Calculated properties

[r2SCAN] SnMg4S6 (space group Cc): average QTAIM charge of Mg = 1.69 e, average QTAIM charge of Sn = 1.58 e, average QTAIM charge of S = -1.39 e
[r2SCAN+rVV10] Al2Sr2BaSb4 (space group C2/m): elastic constant C11 = 68.0 GPa, elastic constant C12 = 19.4 GPa, elastic constant C13 = 11.5 GPa, elastic constant C22 = 67.5 GPa, elastic constant C23 = 27.2 GPa, elastic constant C33 = 62.3 GPa
[B1WC] HfPbS3 (space group R3c), -0.8% (0001) biaxial strain: calculated band gap = 1.93 eV
[r2SCAN+rVV10] cubic GaAs(100) with a normal spinel MgIn2S4(100) overlayer: minimum atom–atom distance between film and substrate = 2.32 Å
[r2SCAN+rVV10 with HSE06 band edges] BiSiTe3 (space group R-3), As-on-Te substitution: E(0/-1) - E_VBM = 0.02 eV, E_CBM - E(0/-1) = 1.22 eV
[r2SCAN] Ru2ZrBa3O9 (space group P63/mmc) (remark: the magnetic order is undecided): net spin moment = 0.13 Bohr magnetons per atom
[SevenNet-l3i5 (machine-learned potential)] Ti6SiGe5 (space group C2): formation energy from the elements = -0.64 eV/atom
[r2SCAN] InGa4P4As (space group R3m), (11-20) surface, 5.9 Å film: calculated minimum direct band gap = 0.865 eV
[HSE06] CrGeWO6 (space group P42nm): calculated Eg (direct) = 2.27 eV
[r2SCAN+rVV10 with HSE06 band edges] AgCsCl2 (space group Cmcm), H interstitial, at the allowed chemical potentials that minimize its formation energy (remark: further charges may be stable): charge-state +1 formation energy (EF at the VB maximum) = 0.21 eV, charge-state -1 formation energy (EF at the VB maximum) = 4.12 eV
[LDA] GaP (space group P42/mnm): formation energy from the elements = -0.32 eV/atom; vs experimental value: GaP (sphalerite, F-43m): formation enthalpy = -24.4 kcal/mol (298 K, dissociation pressure)
[r2SCAN+rVV10] SnRbI2Br (space group P21/m): formation energy from the elements = -1.08 eV/atom
[r2SCAN] W4V5S (space group Cmcm): shear modulus of elasticity = 103 GPa, elastic modulus = 270 GPa
[r2SCAN] Ir2CaO6 (space group Pnma): shear modulus of elasticity = 81.6 GPa, elastic modulus = 209 GPa, Poisson ratio (ν) = 0.28, mass per unit volume = 8.23 g/cm³, modulus of hydrostatic compression = 157 GPa, AU = 0.85
[HSE06] IrLi2KH6 (space group P-3m1): calculated band gap = 3.81 eV
[r2SCAN] B1 BaO, temperature: 300, carriers: holes, doping: 19: hole drift mobility along the second-best axis at T = 300 K from AMSET = 8 cm²/Vs, Fröhlich scattering fraction for holes in the impurity-free crystal at 300 K = 98 %, Fröhlich scattering rate for holes in the pristine material at 300 K = 196.4 per ps, hole drift mobility μ computed using AMSET at a carrier density of 10¹⁹ cm⁻³ and 300 K = 14 cm²/Vs, p-type conductivity at p = 10¹⁹ cm⁻³ and 300 K (AMSET) = 22 S/cm, AMSET best-axis power factor S²σ at optimal hole doping at 300 K = 33.5 μW/(cm K²)